First-principles data

Q: What does the study of adsorption in HSE06+D4 (starting from r2SCAN's structures) give for the (100) surface of AgBi5Nb4O18 (Pmc21) (slab: large)?
A: The E_ads of CO (HSE06+D4) is -1.00 eV.

Q: What does the study of adsorption in HSE06+D4 (starting from r2SCAN's structures) give for the (26-1) surface of Li8Th3ZrTe12 (C2) (slab: large) (remark: on one of two sides that nearly tie)?
A: The E_ads of CO (HSE06+D4) is -0.72 eV.

Q: What does the study of adsorption in HSE06+D4 (starting from r2SCAN's structures) give for the (010) surface of GaAl4Sb5 (Imm2)?
A: The E_ads of CO (HSE06+D4) is -0.71 eV.